| Compound | Space group | Functional | Remark | Result |
|---|---|---|---|---|
| LaGaTe2H2 | Pmm2 | DFT (PBEsol) | - | cell volume 122.6 Å³; number of atoms in the cell 6; volume per atom 20.44 Å³ |
| Ta3Ti3In2 | I4mm | r2SCAN meta-GGA | - | volume of the unit cell 294.4 Å³; number of atoms in the cell 16 |
| CsNiF3 | Pm-3m | HSE06 hybrid DFT | not the ground state | unit-cell volume (5 atoms) 74.61 Å³; volume per atom 14.92 Å³ |
| Ti2S | P-3m1 | r²SCAN+SOC | - | unit cell volume 48.45 Å³; number of atoms in the cell 3 |
| cubic Laves phase PuNi2 | Fd-3m | r2SCAN meta-GGA | - | unit cell volume 356.6 Å³; number of atoms in the cell 24 |
| Ga2AlP3 | P3m1 | r2SCAN meta-GGA | - | unit-cell volume 244.4 Å³; number of formula units Z 2; volume per atom 20.37 Å³ |
| TaNbRu | Fmm2 | vdW-DF3-opt2 | - | unit cell volume (12 atoms) 196.7 Å³ |
| Ga3Hf4N4Cl4 | P-1 | r²SCAN+rVV10 | - | unit cell volume 1088 Å³; number of atoms in the cell 60 |
| B2ONH | Pnma | r²SCAN+rVV10 | - | volume of the unit cell (20 atoms) 189.0 Å³ |
| TiFe2Ir3 | P-3m1 | r2SCAN meta-GGA | - | cell volume (Z = 2) 166.4 Å³ |
| Cu7Al | Fm-3m | optB88-vdW | - | unit-cell volume 391.9 Å³; number of atoms in the cell 32 |
| Ir4CoAl5 | P4/mmm | r2SCAN meta-GGA | - | unit-cell volume (Z = 1) 130.3 Å³ |
| Ba2ZrGeO6 | Fm-3m | r2SCAN meta-GGA | - | cell volume (40 atoms) 530.5 Å³ |
| KRuO3 | R-3 | MACE-MPA-0 (machine-learned potential) | - | volume of the conventional unit cell (hexagonal axes, 30 atoms) 463.8 Å³ |
| Rh4O3 | P-4m2 | r2SCAN meta-GGA | - | volume of the unit cell 893.2 Å³; number of atoms in the cell 77; volume per atom 11.60 Å³ |
| TiV4Mo | F-43m | DFT (PBEsol) | - | unit-cell volume 336.8 Å³; number of atoms in the cell 24 |